At the DFT-r2SCAN level, CrGe$_2$ (P6$_2$22, #180) shows a total magnetic moment of 0.00 μB per formula unit.
At the DFT-r2SCAN level, TaLi$_7$O$_6$ (P1, #1) shows a total magnetic moment of 0.00 μB per formula unit.
According to DFT-r2SCAN, WV$_2$O$_6$ (P$\bar{3}$1m, #162) has a total magnetic moment of 4.00 μB per formula unit.
At the DFT-PBEsol level, Fe2Te3 (R-3) (remark: another spin order may be lower) shows a total magnetic moment of 2.13 μB per formula unit.
At the r²SCAN+U level, Mn$_3$Ag$_2$O$_8$ (C2/m, #12) shows a total magnetic moment of 7.00 μB per formula unit.
At the DFT-r2SCAN level, Ni$_6$TlYO$_8$ (Pm$\bar{3}$, #200) (remark: another spin order may be lower) shows a total magnetic moment of 6.50 μB per formula unit.
According to DFT-r2SCAN, Be$_3$AuSc$_3$Si$_2$ (P$\bar{6}$, #174) has a total magnetic moment of 0.00 μB per formula unit.
According to r²SCANh, In$_{15}$Y$_{15}$Pb$_2$O$_{48}$ (P1, #1) has a total magnetic moment of 0.00 μB per formula unit.